Formula, Space group, Method, Absorption of a small sphere in water (400 to 700 nm) [μm²/μm³], Absorption of a small sphere in water (700 to 1350 nm) [μm²/μm³]
SnBiAs2, "R3m, No. 160", r2SCAN+rVV10, 9.2, 4.7
CaMo2Ge2C, "P4/mmm, No. 123", r2SCAN, 13, 4.1
Y2Rh4Ge3Sb, "P-4m2, No. 115", r2SCAN, 21, 6.0
Ba2Pt6GaAs, R-3m, r2SCAN, 16, 5.7
Ba6Au5Sb, "Immm, No. 71", r2SCAN, 28, 11
PdAuSe2, "R-3m, No. 166", r2SCAN, 21, 7.4
La2Au3Zn5, "Ibam, No. 72", r2SCAN, 25, 4.0
YZrIr4, F-43m, r2SCAN, 8.8, 3.0
ScMgPd14, "P4/mmm, No. 123", r2SCAN, 16, 3.8
Sr5In6, "P-6m2, No. 187", r2SCAN, 22, 5.8
SrInAlGe2, "P3m1, No. 156", r2SCAN, 6.5, 1.1
Sr2Ca6RhAg, Fm-3m, r2SCAN, 51, 7.4
Pt5InP, P4/mmm, r2SCAN, 13, 3.0
Mg3Ag2Al, P4/mmm, r2SCAN, 8.1, 2.2
TaMnPt2, "P4/mmm, No. 123", r2SCAN, 9.1, 2.8
La3Pt4Ga2, "C2/m, No. 12", r2SCAN, 19, 6.0
Pd15AgBi4, "P4/mmm, No. 123", r2SCAN, 13, 3.3
Ca2Ni3RuSi4, P-4m2, r2SCAN, 22, 5.0
Ta5Ru6Ga, "Immm, No. 71", r2SCAN, 8.4, 4.3
Pd8Se, I4/mmm, r2SCAN, 16, 2.3
V5Ge2As, "I4/mcm, No. 140", r2SCAN, 15, 5.6
SrAu5, "P6/mmm, No. 191", r2SCAN, 28, 6.6
Y5Ru2Te2, "Cmce, No. 64", r2SCAN+rVV10, 14, 6.5
Ba2SnTaO6, "I4/m, No. 87", r2SCAN, 2.0, 17
TaRh3, "R-3m, No. 166", r2SCAN, 6.2, 4.3
NiZn6, "Cmcm, No. 63", r2SCAN, 10, 3.4
Y3RhGe3, "C2/m, No. 12", r2SCAN, 14, 7.3
Pd3SnSb2, "P21/m, No. 11", r2SCAN, 18, 4.5
BaAl2, "Imma, No. 74", r2SCAN, 10, 3.3
Cr2GaC, "R-3m, No. 166", r2SCAN, 13, 3.7
Ag3Pd3Se8, "R-3m, No. 166", r2SCAN, 21, 7.1
Na2Po5, C2/m, r2SCAN+rVV10, 20, 2.8